Computed values

PET-MAD-S 1.6 (machine-learned potential) predicts that Mo3Al2 (P4/mbm) has a unit cell volume (Z = 2) of 151.9 Å³. MACE-MPA-0 (machine-learned potential) predicts that KSc2NbO6 (R3) has a unit cell volume (hexagonal axes) of 397.7 Å³, a number of atoms in the cell of 30 and a volume per atom of 13.26 Å³. r²SCAN gives Ce1 Cs2 La2 O6 (C2/m, monoclinic) a unit cell volume of 492.1 Å³ and a number of atoms in the cell of 22. MACE-MPA-0 (machine-learned potential) gives Ag1 Al1 Mo3 Nb3 (R3, rhombohedral) a unit cell volume (hexagonal axes, 24 atoms) of 398.0 Å³. r2SCAN+U gives molybdenum dioxide (MoO₂) (Pbcn, orthorhombic) a unit cell volume (12 atoms) of 138.5 Å³. PET-OMat-S (machine-learned potential) gives Ge1 O4 Ti1 (Cmmm, orthorhombic) a unit cell volume of 123.2 Å³, a number of atoms in the cell of 12 and a volume per atom of 10.26 Å³. PBE+D3(BJ) predicts that defect chalcopyrite zinc gallium selenide has a unit cell volume (14 atoms) of 331.4 Å³. GGA-PBEsol gives Hf1 O8 Ti3 (Cm, monoclinic) a unit cell volume of 299.1 Å³ and a number of formula units Z of 2. r²SCAN predicts that Ge2 Ru2 Th1 (I4/mmm, tetragonal) has a unit cell volume of 182.3 Å³ and a number of atoms in the cell of 10. r2SCAN+U gives Fe8 O9 (P1̄, triclinic) a unit cell volume (Z = 2) of 358.4 Å³. r²SCAN predicts that Ca1 Ga1 La1 (P6₃/mmc, hexagonal) has a unit cell volume (Z = 2) of 172.9 Å³. r²SCAN gives MgHf2N3 (Immm) a unit cell volume of 134.6 Å³ and a number of atoms in the cell of 12. LDA gives Cs2 Cu2 Se1 Te1 (Pm, monoclinic) a unit cell volume of 217.4 Å³ and a number of formula units Z of 1. r²SCAN predicts that Hf1 K1 La1 O6 Ti1 (F4̄3m, cubic) has a unit cell volume (Z = 4) of 513.0 Å³. HSE06 gives Lu2 Mn3 Ni1 Sn4 (C222, orthorhombic) (remark: doubtful) a unit cell volume of 434.8 Å³ and a number of formula units Z of 2. PET-OMat-S (machine-learned potential) gives Bi1 O3 V1 (R3c, rhombohedral) a unit cell volume (hexagonal axes) of 389.2 Å³ and a number of atoms in the cell of 30. r²SCAN gives Au2 Co1 Cu1 Sn4 (P2/m, monoclinic) a unit cell volume (Z = 1) of 159.1 Å³ and a volume per atom of 19.89 Å³. GGA-PBE gives Cu4 Fe1 S5 (Imm2, orthorhombic) a unit cell volume of 355.8 Å³ and a number of atoms in the cell of 20. LDA predicts that MgCd3S4 (P-43m) has a unit cell volume of 186.6 Å³, a number of formula units Z of 1 and a volume per atom of 23.33 Å³. GFN1-xTB (tight binding) predicts that Rh7 Ru1 (Fm3̄m, cubic) has a unit cell volume of 454.5 Å³, a number of formula units Z of 4 and a volume per atom of 14.20 Å³. r²SCAN predicts that TlGeSbO6 (P312) has a unit cell volume (9 atoms) of 107.3 Å³. r²SCAN gives Cd2 Pb4 S3 Se3 (C2/m, monoclinic) a unit cell volume of 621.6 Å³ and a number of atoms in the cell of 24. r²SCAN predicts that TiMoN2 (P63/mmc) has a unit cell volume of 78.48 Å³ and a number of formula units Z of 2. r2SCAN+rVV10 gives Be3 O5 Zn2 (R3m, rhombohedral) a unit cell volume (hexagonal axes) of 259.4 Å³ and a number of atoms in the cell of 30. r2SCAN+D3(BJ) gives As1 Sb2 Te2 (C2/m, monoclinic) a unit cell volume (Z = 4) of 607.3 Å³. r2SCAN+U+rVV10 predicts that Br7 Cr1 In1 (P1̄, triclinic) has a unit cell volume (36 atoms) of 1053 Å³. r2SCAN+SOC gives Au1 Cu1 Pd6 (P4/mmm, tetragonal) a unit cell volume of 118.5 Å³ and a number of atoms in the cell of 8. LDA gives rock-salt ZrC (Fm-3m) a unit cell volume (Z = 4) of 99.52 Å³. r2SCAN+rVV10 gives Br6 Cu2 Re1 (P3̄, trigonal) a unit cell volume of 228.5 Å³, a number of formula units Z of 1 and a volume per atom of 25.39 Å³. r²SCAN gives PbIn2O5 (Cmcm) a unit cell volume (Z = 4) of 478.4 Å³. PET-OMat-S (machine-learned potential) gives Ag1 Cd1 Cu1 Ge1 Se4 (I4̄, tetragonal) a unit cell volume (Z = 2) of 408.2 Å³. r²SCAN gives B2 Hf1 Ta2 (P4/mbm, tetragonal) a unit cell volume (10 atoms) of 130.7 Å³.